Simulation summary

ilmenite NiTiO3 (R-3) by HSE06 hybrid DFT -> calculated Eg 4.07 eV
Cu2CdSiSTe2Se (Cm), shear strain of +3.6% between the [100] and [010] directions by evGW0@r2SCAN -> calculated Eg (direct) 0.977 eV
C12H20Si2 (C2221) by r2SCAN+rVV10 -> electron effective mass along c 2.5 m₀, me* along b 2.6 m₀, electron effective mass along a 4.1 m₀
K3Tl3ZrO8 (R-3m) by r2SCAN meta-GGA -> electron effective mass 0.36 m₀
2H-molybdenum disulfide, Ti_Mo-N_S associate by HSE06 hybrid DFT -> complex binding energy ((N_S–Ti_Mo)⁻¹ formed from N_S⁰ + Ti_Mo⁻¹, > 0 is attractive) 0.31 eV, complex binding energy ((N_S–Ti_Mo)⁻² formed from N_S⁻¹ + Ti_Mo⁻¹, > 0 is attractive) -0.28 eV
MnIn2F8 (C2/m) by r2SCAN+U -> bulk modulus 83 GPa
ZnLi7 (Fm-3m) by DFT-LDA -> density of states within about 0.2 eV of the Fermi energy 0.470 states/eV per atom
KNd(SO4)2 (P-1) by r2SCAN meta-GGA -> shear modulus of elasticity 24.6 GPa, Young's modulus E 61.2 GPa, negative ratio of transverse to axial strain 0.24, ρ_calc 3.92 g/cm^3, bulk modulus −V(∂P/∂V) 34.4 GPa, A^U 2.0 [measured: density = 3.7 g/cm³ (triclinic, pycnometry)]
Tl3PbZrTe4I (P21/c) by r2SCAN+rVV10 -> max. principal κL (300 K, BTE, r2SCAN) 0.58 W/m-K
InAs3O9 (Cc) by r2SCAN meta-GGA -> powder SHG coefficient 1.50 pm/V, maximum SHG coefficient d for parallel pump and harmonic polarizations 2.12 pm/V, Miller coefficient 0.183 pm/V
BaCa2Mg2Ga2 (R-3m) by r2SCAN meta-GGA -> average imaginary part of the interband relative permittivity (800–2500 nm) 20
CaMgCu2Si2 (P-3m1) by r2SCAN meta-GGA -> average Bader charge of Ca 1.39 e, average Bader charge of Mg 1.63 e, average Bader charge of Cu -0.64 e, average Bader charge of Si -0.87 e
Zr5Te4 (I4/m) by r2SCAN meta-GGA -> E_f -0.96 eV/atom
3C-silicon carbide by r2SCAN meta-GGA -> largest linear electro-optic coefficient 0.55 pm/V, largest product of the cubed refractive index and the Pockels coefficient 9.23 pm/V, largest electro-optic n³r normalised to the permittivity along the field 0.94 pm/V, index of refraction 2.554 [measured: refractive index = 2.65 (cubic, at 589 nm)]
Sc4Ga3N7 (R3m), at the lattice parameters of Sc4In3N7 by HSE12s -> calculated Eg (direct) 2.494 eV
calcite-type aluminum orthoborate by r2SCAN0 (remark: without LO-TO splitting) -> highest-frequency Γ mode without LO–TO splitting 1304 cm^-1
K2FeF5 (C2/m) by r2SCAN+U -> pressure dependence ∂νi/∂P of the highest-frequency vibration 8.1 cm-1/GPa, mode gamma of the highest-energy phonon 0.57, lowest mode Grüneisen constant from 50 cm-1 upwards -0.9, bulk modulus 39 GPa
SiAs4Se8 (F-43m), Se_As by r2SCAN+rVV10 with HSE06 band edges -> ε(0/+1) − Ev 0.61 eV, Ec − ε(0/+1) 0.42 eV, ε(-1/0) − Ev 0.78 eV, Ec − ε(-1/0) 0.25 eV
PdIn6Ga2O8 (Fm-3m) by r2SCAN meta-GGA -> 4d-projected electron count per Pd site in the occupied bands 9.2, Pd 4d-band center vs. VBM (occupied states) -2.77 eV, 5s-projected electron count per In site in the occupied bands 0.9, In 5s-band center vs. VBM (occupied states) -4.13 eV, 5p-projected electron count per In site in the occupied bands 1.1, In 5p-band center vs. VBM (occupied states) -2.93 eV
HfTiVS6 (P312) by vdW-DF-C09 -> E_f -1.51 eV/atom
C49 hafnium digermanide by r2SCAN meta-GGA -> maximum ρλ over the transport axes 45.4 ×10⁻¹⁶ Ω m²
Y6P2Se3S (C2/m) by r2SCAN meta-GGA -> elastic tensor component C11 194 GPa, elastic tensor component C12 28.0 GPa, elastic tensor component C13 36.0 GPa, elastic tensor component C22 159 GPa, elastic tensor component C23 73.2 GPa, elastic tensor component C33 147 GPa
Zr6RuZn (I4/mmm) by r2SCAN meta-GGA -> volume-specific absorption cross-section σ_abs/V of a small sphere in H₂O (400–700 nm) 14 μm²/μm³, volume-specific absorption cross-section σ_abs/V of a small sphere in H₂O (700–1350 nm) 3.9 μm²/μm³
ordered Sr3Sb0.5P1.5 (P21/m) by r2SCAN + spin-orbit coupling (remark: The undoped crystal's own electrons and holes change the coefficient by 10 μV/K or more up to 10¹⁸ per cm³ at 900 K, and the second set's often at heavier doping and lower temperature too. Those values hang on the gap, and on giving electrons and holes the same relaxation time. r2SCAN usually makes a gap too narrow. HSE06 gives these bands a gap of 1.28 eV) -> thermoelectric power of the undoped crystal along its lowest-resistivity direction at 600 K 623 uV/K, thermoelectric power of the undoped crystal along its lowest-resistivity direction at 900 K 461 uV/K, thermopower S at 600 K (undoped, direction of second-highest electrical conductivity) -1058 uV/K, thermopower S at 900 K (undoped, direction of second-highest electrical conductivity) -770 uV/K, S (undoped, third-best conducting axis, 600 K) -1064 uV/K, S (undoped, third-best conducting axis, 900 K) -787 uV/K